- CsBrF (I4/mmm): rev-vdW-DF2 conventional cell volume 364.8 Å³, number of atoms in the cell 12, volume per atom 30.40 Å³
- CsY2TlS4 (P-6m2): hybrid DFT (HSE06) unit cell volume 220.3 Å³, number of atoms in the cell 8, volume per atom 27.54 Å³
- MgScAu2 (P6_3/mmc): DFT-PBEsol unit cell volume 151.2 Å³, number of atoms in the cell 8
- LaLiCu2Ni2 (P-3m1): PET-OMat-S (machine-learned potential) volume of the conventional unit cell 95.08 Å³, number of formula units Z 1, volume per atom 15.85 Å³
- La23AgAl72 (P-6m2): DFT (r2SCAN) conventional cell volume 2139 Å³, number of atoms in the cell 96, volume per atom 22.28 Å³
- FeSc2Si2 (Immm): DFT-PBEsol volume of the conventional unit cell 156.1 Å³, number of atoms in the cell 10
- TaOsP (P-62m): PET-MAD-S 1.6 (machine-learned potential) conventional cell volume 129.4 Å³, number of formula units Z 3
- CsNaMg2P2 (P4mm): hybrid DFT (HSE06) cell volume 162.8 Å³, number of formula units Z 1
- CaRuFeP2 (I-4m2): DFT (LDA) cell volume V 144.6 Å³, number of atoms in the cell 10
- Ta3Si2 (P4/mbm): r2SCAN+D3(BJ) unit-cell volume 154.1 Å³, number of formula units Z 2, volume per atom 15.41 Å³
- BaSrCa2Zn (P4/mmm): DFT (r2SCAN) unit cell volume 226.8 Å³, number of formula units Z 1, volume per atom 45.37 Å³
- Nb5Se8 (C2/m): r2SCAN+rVV10 unit cell volume (Z = 2) 540.5 Å³
- InAlGa2As2P2 (Pm): DFT (r2SCAN) unit cell volume 182.1 Å³, number of formula units Z 1
- Bi2BeTa2O9 (Cc): DFT (r2SCAN) unit-cell volume 710.1 Å³, number of formula units Z 4
- GeSe2 (C222): optB88-vdW cell volume 166.5 Å³, number of atoms in the cell 6
- NaPtO6I (P312): DFT (r2SCAN) conventional cell volume 117.2 Å³, number of formula units Z 1